DFT results

At the r²SCAN+rVV10 with HSE06 band edges level, the Se(S) defect in AsS2 in P21 (2a site at (0.4, 0.82, 0.25)) shows a trap level Et − Ev (0/-2) of 1.82 eV and a trap depth Ec − Et (0/-2) of 0.24 eV.
At the r²SCAN+U level, PbCrO4B in Pnma (temperature: 300 K) shows a 100 × F_cubic/F_harmonic at classical thermal displacements of 13, a Γ_4ph as a percentage of Γ_total for heat-carrying phonons of 7 and a coherences' conductivity κC as a percentage of total lattice thermal conductivity of 4.
At the r²SCAN level, Zn4Ni2Y3 in C2/m shows an elastic constant C44 of 22.9 GPa, an elastic constant C55 of 21.4 GPa, an elastic constant C66 of 28.0 GPa, an elastic constant C15 of -8.7 GPa, an elastic constant C25 of -13.0 GPa and an elastic constant C35 of -15.9 GPa.
According to r²SCAN shifted to the HSE06 gap, NaAlSiO4 in Pca21 has a direct optical absorption onset E_onset at 1 μm⁻¹ of 7.70 eV, a computed offset of the absorption onset above the band gap of 1.18 eV, a direct optical absorption onset E_onset at 10 μm⁻¹ of 8.10 eV, an α at 589 nm (direct transitions only) of 0.00 per μm and a maximum theoretical PV efficiency for a 0.5-micrometer-thick absorber (direct absorption only) of 0.0 %.
According to r²SCAN+rVV10, La2BaSe4 in Cmcm (temperature: 600 K) has a frequency at 50% cumulative lattice thermal conductivity for 100 nm grains of 59 1/cm and a frequency at 90% cumulative lattice thermal conductivity for 100 nm grains of 156 1/cm.
At the r²SCAN+rVV10 level, C17H18N2O in P-1 shows an effective mass of electrons of 12.00 m₀.
At the r²SCAN level, Sn2Ir6B in Fm-3m shows an elastic constant C11 of 440 GPa, an elastic constant C12 of 192 GPa and an elastic constant C44 of 126 GPa.
At the HSE06 level, ZnMg3O4 (010) in Pmmm (outermost layer MgZnO2, subsurface Mg2O2, from the bulk band edges) shows a surface ionization energy of 5.84 eV.